DFT results

LiGaSi₂O₆ clinopyroxene [C2/c], Ga monovacancy, defect formation energy minimized over growth conditions by r²SCAN with HSE06 band edges (remark: The perfect crystal gains by a distortion that a defect or a carrier set off in another calculation, so it is probably unstable at 0 K, and these numbers are for the undistorted form) -> defect formation energy E^f for a mid-gap Fermi level 3.61 eV
SbO₂At [Cmcm], (001) biaxial strain, ε = -1% by HSE06+D3(BJ) -> ΔE vs. the undeformed cell 2.874 meV/atom, average in-plane normal stress (+ tensile, − compressive) -2.376 GPa
FeRh₃Zn₂ [P4/mmm] by r2SCAN -> mean atomic volume 13.3 Å³ per atom
Zr₆GaSb₂ [P6̄2m] by r2SCAN -> formation energy per atom -0.74 eV atom⁻¹
Ga₂TiO₅ [Pnma] by r2SCAN -> formation energy per atom -2.37 eV atom⁻¹
Ba(IO₃)₂·H₂O [C2/c] by r²SCAN+rVV10 -> atomization energy per atom 3.65 eV atom⁻¹
Ba2ZnO3 [C2/c] by r²SCAN+rVV10 -> crystallographic density D_x 6.26 g/cm³, energy above the convex hull of competing phases -32 meV/atom, crystal binding energy relative to isolated atoms 4.97 eV atom⁻¹
Sc₂PBi [P6₃/mmc], biaxially strained by +1.5% in the (112̄0) plane, cell otherwise fixed by r²SCAN+SOC -> electronic density of states near the Fermi level (within about 0.2 eV) 0.478 states/eV per atom, ΔE vs. the undeformed cell 5.891 meV/atom, average in-plane normal stress (+ tensile, − compressive) 2.673 GPa
VSi2 [Fm-3m] by r2SCAN -> crystallographic density D_x 3.708 g/cm³, mean nearest-neighbour distance 2.497 Å, unit-cell parameter a 5.768 Å, shortest interatomic distance involving V 2.497 Å; vs experimental value: VSi2 (C40, P6222): density 4.63 g/cm³
YGe [Pnma] by r2SCAN -> average imaginary part of the interband relative permittivity (800–2500 nm) 18
Zr5Si2P2 [Cmce] by r2SCAN -> elastic stiffness constant C11 301 GPa, elastic stiffness constant C12 76.7 GPa, elastic stiffness constant C13 74.3 GPa, elastic stiffness constant C22 287 GPa, elastic stiffness constant C23 60.1 GPa, elastic stiffness constant C33 288 GPa
Mg₂AlCr₃S₈ [R3̄m], for T = 300 K by r2SCAN -> wavenumber below which modes carry 50% of the heat in a polycrystal with 100 nm grains 96 1/cm, wavenumber below which modes carry 90% of the heat in a polycrystal with 100 nm grains 248 1/cm
Ti₈Hg [I4/mmm] by PBEsol (remark: without LO-TO splitting) -> highest-frequency Γ mode without LO–TO splitting 268 1/cm
UGeSe [I4/mmm] by r2SCAN -> Drude plasma energy ħΩ_p 1.59 eV, square root of the mean-square Fermi velocity 1.59 ×10⁵ m/s, bulk resistivity × electron mean free path 33.0 ×10⁻¹⁶ Ω m², min. plasma freq. 0.97 eV, maximum plasma frequency 1.83 eV, resistivity–mean free path product along the best axis 24.3 ×10⁻¹⁶ Ω m²
Sr₂NiAgP₂ [P6̄m2] by r2SCAN -> Drude plasma energy ħΩ_p 3.38 eV, square root of the mean-square Fermi velocity 5.42 ×10⁵ m/s, bulk resistivity × electron mean free path 26.5 ×10⁻¹⁶ Ω m², min. plasma freq. 0.30 eV, maximum plasma frequency 4.13 eV, resistivity–mean free path product along the best axis 17.9 ×10⁻¹⁶ Ω m²
Rb₃TaPo₃Se [R3m] by HSE06 -> computed band-gap energy 1.80 eV
RbAl₃SnP₄ [P3m1], temperature: 300 by Boltzmann equation in PET-MAD, on a structure that the potential relaxed and DFT didn't -> isotropic average of the lattice thermal conductivity κ_l at room temperature from MLP-based BTE calculations 8.75 W m⁻¹ K⁻¹, lattice thermal conductivity (LTC) along the highest-LTC direction, MLFF-based BTE, 300 K 11.87 W m⁻¹ K⁻¹, smallest principal value of the MLIP-based BTE lattice thermal conductivity tensor at room temperature 2.52 W m⁻¹ K⁻¹, κ_L,max/κ_L,min at room temperature (MLIP, BTE) 4.72, mean phonon thermal conductivity κ_ph at room temperature for isotopically pure material (Boltzmann transport, machine-learned force field) 8.93 W m⁻¹ K⁻¹, average phonon broadening relative to mode frequency at room temperature from the BTE with a machine-learning force field 0.67 %
YMnScAlO₆ [P31m] by r2SCAN -> E(trial's own order) − E(lowest order found, collinear or not) 9.9 meV per magnetic atom, energy gain of noncollinear order at fixed geometry 10.2 meV per magnetic atom, relative spin angle θ for the closest neighbors that are not collinear 120 °, energy gain of noncollinear order over the lowest collinear state 9.9 meV per magnetic atom, energy gain of noncoplanar order over the lowest coplanar or collinear state 0.0 meV per magnetic atom, ΔE = E(FM) − E(lowest order, noncollinear included) 101 meV per magnetic atom
MgCuIn4 [I4/mcm] by r2SCAN -> Mg–Cu nearest-neighbor distance 2.82 Å, Cu–In nearest-neighbor distance 2.87 Å
K₅CuAs₂ [P6₃/mmc] by r²SCAN+rVV10 -> unsigned quadrupole coupling constant (QCC) of As 2.77 MHz, frequency of the uppermost As NQR line 1.38 MHz
Ca2ZnGa [P4/mmm] by r2SCAN -> mean Bader charge on calcium atoms 1.30 e, mean Bader charge on zinc atoms -1.20 e, mean Bader charge on gallium atoms -1.40 e
α-gallium oxyhydroxide [Pnma] by r2SCAN -> one-dimensional r.m.s. amplitude of vibration of gallium atoms at 298 K 0.062 Å, one-dimensional r.m.s. amplitude of vibration of oxygen atoms at 298 K 0.070 Å, one-dimensional r.m.s. amplitude of vibration of hydrogen atoms at 298 K 0.128 Å
LaAu2Zn2 [P4/nmm] by r2SCAN (remark: elastically unstable) -> elastic stiffness constant C11 119 GPa, elastic stiffness constant C12 65.5 GPa, elastic stiffness constant C13 91.5 GPa, elastic stiffness constant C33 106 GPa, elastic stiffness constant C44 13.0 GPa, elastic stiffness constant C66 -7.8 GPa
RbK₂CuF₈ [P2/m] by r2SCAN -> n(Rb 4p) per atom summed over filled states 6.0, centre of gravity of the occupied Rb 4p states with respect to the top of the valence band -6.92 eV, n(K 3p) per atom summed over filled states 6.0, centre of gravity of the occupied K 3p states with respect to the top of the valence band -9.56 eV, n(Cu 3d) per atom summed over filled states 8.6, centre of gravity of the occupied Cu 3d states with respect to the top of the valence band -4.18 eV